DFT results

## Ba1 Cr2 La2 O9 Ti1 [Cmmm, no. 65]
r2SCAN+U results
principal EFG component V_zz at the Ba site: -3.41 ×10²¹ V/m²
quadrupole asymmetry parameter for barium: 0.20
magnitude of e²qQ/h at the Ba site: 19.5 MHz
highest Ba NQR frequency: 9.80 MHz
principal EFG component V_zz at the La site: 3.17 ×10²¹ V/m²
quadrupole asymmetry parameter for lanthanum: 0.68

## B1 La1 Ni2 [P6_222, no. 180]
r2SCAN results
principal EFG component V_zz at the La site: 7.56 ×10²¹ V/m²
quadrupole asymmetry parameter for lanthanum: 0.08
magnitude of e²qQ/h at the La site: 37.7 MHz
highest La NQR frequency: 8.07 MHz
principal EFG component V_zz at the Ni site: 5.72 ×10²¹ V/m²
quadrupole asymmetry parameter for nickel: 0.59

## C2H5Cl [P21/c]
r2SCAN+rVV10 results
principal EFG component V_zz at the Cl site: 33.2 ×10²¹ V/m²
quadrupole asymmetry parameter for chlorine: 0.02
magnitude of e²qQ/h at the Cl site: 65.6 MHz
highest Cl NQR frequency: 32.8 MHz

## Cr1 Sb2 Sc6 [P-62m, no. 189]
r2SCAN results
principal EFG component V_zz at the Cr site: 3.71 ×10²¹ V/m²
quadrupole asymmetry parameter for chromium: 0.00
magnitude of e²qQ/h at the Cr site: 13.4 MHz
highest Cr NQR frequency: 6.72 MHz
principal EFG component V_zz at the Sb site: 1.55 ×10²¹ V/m²
quadrupole asymmetry parameter for antimony: 0.00

## In1 Mg6 Pt1 [R-3m, no. 166]
r2SCAN results
principal EFG component V_zz at the In site: -2.19 ×10²¹ V/m²
quadrupole asymmetry parameter for indium: 0.00
magnitude of e²qQ/h at the In site: 41.0 MHz
highest In NQR frequency: 6.83 MHz

## TlAgMoO5 [C2/c]
r2SCAN results
principal EFG component V_zz at the Tl site: -53.8 ×10²¹ V/m²
quadrupole asymmetry parameter for thallium: 0.22
principal EFG component V_zz at the Ag site: -11.2 ×10²¹ V/m²
quadrupole asymmetry parameter for silver: 0.65
principal EFG component V_zz at the Mo site: 2.27 ×10²¹ V/m²
quadrupole asymmetry parameter for molybdenum: 0.35

## LiCa2IO6 [P21/c]
r2SCAN results
principal EFG component V_zz at the Li site: -0.046 ×10²¹ V/m²
quadrupole asymmetry parameter for lithium: 0.49
magnitude of e²qQ/h at the Li site: 0.045 MHz
highest Li NQR frequency: 0.023 MHz
principal EFG component V_zz at the Ca site: -2.26 ×10²¹ V/m²
quadrupole asymmetry parameter for calcium: 0.32

## Fe1 O8 Ta2 Zn2 [C2/c, no. 15]
r2SCAN+U results
principal EFG component V_zz at the Ta site: 8.76 ×10²¹ V/m²
quadrupole asymmetry parameter for tantalum: 0.65
magnitude of e²qQ/h at the Ta site: 672 MHz
highest Ta NQR frequency: 137 MHz

## Ba1 Cl8 Sn1 Sr2 [Pmmm, no. 47]
r2SCAN+rVV10 results
principal EFG component V_zz at the Ba site: 0.62 ×10²¹ V/m²
quadrupole asymmetry parameter for barium: 0.20
magnitude of e²qQ/h at the Ba site: 3.52 MHz
highest Ba NQR frequency: 1.77 MHz
principal EFG component V_zz at the Sr site: -0.33 ×10²¹ V/m²
quadrupole asymmetry parameter for strontium: 0.21

## B1 Mg1 Si1 [R3m, no. 160]
r2SCAN results
principal EFG component V_zz at the B site: 1.07 ×10²¹ V/m²
quadrupole asymmetry parameter for boron: 0.00
magnitude of e²qQ/h at the B site: 1.05 MHz
highest B NQR frequency: 0.526 MHz

## Cu2 Sc1 Zr1 [P4/mmm, no. 123]
r2SCAN results
principal EFG component V_zz at the Sc site: -1.03 ×10²¹ V/m²
quadrupole asymmetry parameter for scandium: 0.00
magnitude of e²qQ/h at the Sc site: 5.45 MHz
highest Sc NQR frequency: 1.17 MHz
principal EFG component V_zz at the Zr site: 2.43 ×10²¹ V/m²
quadrupole asymmetry parameter for zirconium: 0.00

## Ga2 In1 Sn1 [Cmcm, no. 63]
r2SCAN results
principal EFG component V_zz at the In site: -3.46 ×10²¹ V/m²
quadrupole asymmetry parameter for indium: 0.54
magnitude of e²qQ/h at the In site: 64.6 MHz
highest In NQR frequency: 10.5 MHz
principal EFG component V_zz at the Ga site: -2.37 ×10²¹ V/m²
quadrupole asymmetry parameter for gallium: 0.34

## Ca1 Cu1 Pu1 S3 [Cmcm, no. 63]
r2SCAN results
principal EFG component V_zz at the Ca site: -1.72 ×10²¹ V/m²
quadrupole asymmetry parameter for calcium: 0.62
magnitude of e²qQ/h at the Ca site: 1.70 MHz
highest Ca NQR frequency: 0.349 MHz
principal EFG component V_zz at the Cu site: 1.03 ×10²¹ V/m²
quadrupole asymmetry parameter for copper: 0.91

## Br3 F1 Pd1 Rb2 [Amm2, no. 38]
r2SCAN+rVV10 results
principal EFG component V_zz at the Rb site: 2.69 ×10²¹ V/m²
quadrupole asymmetry parameter for rubidium: 0.56
magnitude of e²qQ/h at the Rb site: 8.68 MHz
highest Rb NQR frequency: 4.56 MHz
principal EFG component V_zz at the F site: 12.0 ×10²¹ V/m²
quadrupole asymmetry parameter for fluorine: 0.17

## Al2 O6 Sr1 Te1 [C2/c, no. 15]
r2SCAN results
principal EFG component V_zz at the Sr site: 4.82 ×10²¹ V/m²
quadrupole asymmetry parameter for strontium: 0.93
magnitude of e²qQ/h at the Sr site: 35.5 MHz
highest Sr NQR frequency: 5.48 MHz
principal EFG component V_zz at the Al site: 1.90 ×10²¹ V/m²
quadrupole asymmetry parameter for aluminum: 0.59

## Ag1 S2 Y1 [Pnma, no. 62]
r2SCAN results
principal EFG component V_zz at the Ag site: -8.52 ×10²¹ V/m²
quadrupole asymmetry parameter for silver: 0.93
principal EFG component V_zz at the Y site: -3.89 ×10²¹ V/m²
quadrupole asymmetry parameter for yttrium: 0.32